Calculated properties

Formula	Symmetry	Theory	Remark	Result
CoNi₇Si₈	P-1	r²SCAN	-	stiffness coefficient c24 -0.1 GPa; stiffness coefficient c25 0.2 GPa; stiffness coefficient c26 8.0 GPa; stiffness coefficient c34 0.2 GPa; stiffness coefficient c35 0.1 GPa; stiffness coefficient c36 9.5 GPa
TiNb₁₂Al₃	Pmmm	r²SCAN	-	stiffness coefficient c11 267 GPa; stiffness coefficient c12 121 GPa; stiffness coefficient c13 114 GPa; stiffness coefficient c22 252 GPa; stiffness coefficient c23 120 GPa; stiffness coefficient c33 267 GPa
L12 Ti₃Al	Pm-3m	r²SCAN	-	stiffness coefficient c11 160 GPa; stiffness coefficient c12 83.1 GPa; stiffness coefficient c44 98.1 GPa
La₄RhPt₃	Pmm2	r²SCAN	-	stiffness coefficient c44 36.4 GPa; stiffness coefficient c55 16.8 GPa; stiffness coefficient c66 27.3 GPa
K2AuSb	Cmcm	r2SCAN+rVV10	-	stiffness coefficient c11 42.6 GPa; stiffness coefficient c12 12.4 GPa; stiffness coefficient c13 5.6 GPa; stiffness coefficient c22 44.3 GPa; stiffness coefficient c23 22.6 GPa; stiffness coefficient c33 29.5 GPa
La₈Cu₇O₁₉	C2/c	r²SCAN	-	stiffness coefficient c11 220 GPa; stiffness coefficient c12 106 GPa; stiffness coefficient c13 94.1 GPa; stiffness coefficient c22 269 GPa; stiffness coefficient c23 94.5 GPa; stiffness coefficient c33 244 GPa
CoRhTiSe4	Cm	r²SCAN	elastically unstable	stiffness coefficient c44 53.7 GPa; stiffness coefficient c55 49.4 GPa; stiffness coefficient c66 -7.5 GPa; stiffness coefficient c15 -14.8 GPa; stiffness coefficient c25 10.6 GPa; stiffness coefficient c35 7.3 GPa
Th2NiB10	Pbam	r²SCAN	-	stiffness coefficient c44 138 GPa; stiffness coefficient c55 141 GPa; stiffness coefficient c66 211 GPa